Calculated properties

When Nb$_{2}$Ti$_{2}$O$_{9}$ on an InGaAs$_{2}$ substrate is calculated with r²SCAN with hybrid band edges (remark: a learned potential made the glass; this method failed its lab check), the ΔE$_{c}$ (barrier for electrons) is 1.49 eV and the ΔE$_{v}$ (barrier for holes) is 3.151 eV.

We ran rev-vdW-DF2 on NiAlCl6 (C2/m) (+4.5% biaxial strain in the (100) plane) and found that its average volume per atom is 22.8 Å³/atom.

When orthorhombic Nb$_{2}$CaO$_{4}$ (Cmm2) is calculated with DFT-r2SCAN, the D$_{calc}$ is 5.47 g/cm3, the energy above the lowest-energy combination of other phases is -78 meV per atom and the cohesive energy (E$_{coh}$) is 6.68 eV per atom.

We ran r²SCAN+rVV10 on amorphous Si–Te–S (10 at.% Si, 50 at.% Te and 40 at.% S) (remark: a learned potential made the glass; this method failed its lab check; its conductivities tend to be low) and found that its 100 K thermal conductivity by the Allen-Feldman (AF) method is 0.129 W m⁻¹ K⁻¹, its 150 K thermal conductivity by the Allen-Feldman (AF) method is 0.136 W m⁻¹ K⁻¹, its 200 K thermal conductivity by the Allen-Feldman (AF) method is 0.140 W m⁻¹ K⁻¹, its 250 K thermal conductivity by the Allen-Feldman (AF) method is 0.141 W m⁻¹ K⁻¹, its 400 K thermal conductivity by the Allen-Feldman (AF) method is 0.144 W m⁻¹ K⁻¹ and its 500 K thermal conductivity by the Allen-Feldman (AF) method is 0.145 W m⁻¹ K⁻¹.

We ran r²SCAN with HSE06 band edges on a P dopant on a Zn site ($\mathrm{P_{Zn}}$) in wurtzite zinc monoxide (P6$_{3}$mc) (at the chemical potential limit most favorable to the defect) (remark: further charges may be stable) and found that its E$_{form}$ at the VBM (q = +3) is -5.17 eV.

We ran r²SCAN+U on rhombohedral ScNiF$_{6}$ (R$\bar{3}$) (at a temperature of 300 K) and found that its third- to second-order force ratio F$_{3}$/F$_{2}$ in percent at classical thermal displacements is 20, its four-phonon share of heat-carrying phonon scattering in per cent is 13 and its percentage of lattice thermal conductivity from wave-like tunnelling is 9.

We ran r²SCAN+rVV10 on an orthorhombic BaTiO$_{3}$ (010)/orthorhombic Ca$_{3}$GeO (121) junction and found that its work of separation (WoS) is 1.13 J m⁻² and its shortest distance across the interface is 2.11 Å.

We ran PBEsol+U on tetragonal cobalt(II) tantalate (P4$_{2}$/mnm) and found that its total magnetic moment per atom is 0.33 μB per atom.

We ran r²SCAN+U on monoclinic RuNiBi$_{2}$O$_{6}$ (P2$_{1}$/c) and found that its magnitude of m$_{s}$(Ni) with SOC is 1.67 μB and its magnitude of m$_{s}$(Ru) with SOC is 1.02 μB.

When the (1 1 4) surface plane of tetragonal manganese monoboride (I4$_{1}$/amd) is calculated with DFT-r2SCAN, the work function Φ is 4.56 eV.

We ran DFT-HSE06 on orthorhombic Bi$_{2}$Sr$_{2}$O$_{7}$ (Imma) (-2.4% uniaxial strain parallel to [001]) and found that its average volume per atom is 14.8 Å³/atom.

We ran DFT-HSE06 on orthorhombic ScCuGeTe$_{3}$ (Cmcm) and found that its calculated electronic band gap is 0.00 eV.

When orthorhombic Rb$_{2}$GeCl$_{4}$ (P2$_{1}$2$_{1}$2) is calculated with r²SCAN+rVV10, the total magnetic moment per atom is 0.00 μB per atom.

When tetragonal Sn$_{2}$Zn$_{2}$CdRb$_{2}$Sb$_{6}$ (I$\bar{4}$2m) is calculated with DFT-HSE06, the calculated electronic band gap is 0.84 eV.

We ran r²SCAN+rVV10 on a cubic Na$_{2}$Se (110)/monoclinic BiVO$_{4}$ (11$\bar{1}$) junction and found that its work of separation (WoS) is 0.791 J m⁻², its shortest distance across the interface is 2.21 Å and its interface dipole (ID) is 0.0452 eV.

We ran HSE06 + SOC on mobile holes (h⁺) in monoclinic Be$_{2}$Si$_{2}$AsP$_{3}$ (C2) and found that its peak τ-scaled power factor σS²/τ at 300 K under the constraint abs(S) ≥ 100 μV K⁻¹ is 14 ×10¹⁰ W/(m K² s).

We ran rev-vdW-DF2 on TaSnSe2 (P63/mmc) (remark: without LO-TO splitting) and found that its highest optical phonon frequency at Γ is 275 cm-1.

When monoclinic TiAlNS$_{2}$ (Pm) is calculated with r²SCAN+rVV10, the average volume per atom is 15.0 Å³/atom.

We ran DFT-r2SCAN on cubic SnMn$_{3}$B (Pm$\bar{3}$m) and found that its total magnetic moment per atom is 2.05 μB per atom.

We ran r²SCAN+rVV10 on SnC2O4 (C2/c) and found that its m$_{e}$* is 5.30 mₑ.

We ran DFT-HSE06 on orthorhombic FeGeOTe (Pbcm) and found that its calculated electronic band gap is 0.84 eV.

We ran DFT-r2SCAN on tetragonal Al$_{3}$Ga$_{2}$ZnTa$_{2}$ (P$\bar{4}$m2) and found that its DOS(E$_{F}$) (with SOC) is 0.22 per eV per atom.

We ran r²SCAN+U shifted to the HSE06 gap on Na3Sr2WO6 (C2/m) and found that its calculated absorption onset relative to the band gap is 0.24 eV, its photon energy hν at the 10 per micron onset of direct absorption is 4.39 eV, its direct-transition absorption coefficient α(589 nm) is 1.0 per μm and its theoretical maximum power conversion efficiency of a 0.5 μm thick solar cell from direct absorption is 8.4 %.

When tetragonal Zn$_{4}$Pt$_{2}$Ca (P4$_{2}$/mnm) is calculated with G0W0 from r²SCAN, the τ$_{e}$ at 2 eV (G₀W₀) is 8.9 fs, the single-shot GW inelastic MFP of excited electrons at 2 eV is 4.7 nm, the single-shot GW inelastic MFP of excited electrons at 5 eV is 0.9 nm, the hot-hole lifetime at 2 eV (G0W0) is 10.5 fs and the G0W0 hole inelastic mean free path at 2 eV is 4.1 nm.